First-principles data

Within r2SCAN, VPd6Zn5 intermetallic in Cmmm is found to have a maximum integrated spin magnetization within an atomic sphere of 2.12 μ_B. the zinc manganese titanium sulfide ZnMnTiS4 in Imma was studied in r2SCAN, where its maximum integrated spin magnetization within an atomic sphere equals 4.08 μ_B, its mean spin-splitting energy over the uppermost 1 eV of the occupied bands equals 0.092 eV, its average spin splitting in the lowest 1 eV of unoccupied states equals 0.052 eV, its maximum current spin polarization equals 29 % and its energy difference E_non-AM − EAM between the most stable non-altermagnetic and altermagnetic orders equals 1.3 meV per magnetic atom. Within r2SCAN, ScCrPt6 intermetallic in P4/mmm is found to have a maximum integrated spin magnetization within an atomic sphere of 3.26 μ_B. Within r2SCAN, the bismuth manganese platinum oxide BiMnPtO6 in P42nm is found to have a maximum integrated spin magnetization within an atomic sphere of 2.96 μ_B and an energy difference E_non-AM − EAM between the most stable non-altermagnetic and altermagnetic orders of -1.2 meV per magnetic atom. MnWO4 (manganese(II) tungstate) in I-4m2 was studied in r2SCAN+U, where its maximum integrated spin magnetization within an atomic sphere equals 4.14 μ_B. As measured, MnWO4 (P2/c) has an ordered moment of 4.42 μB (for Mn).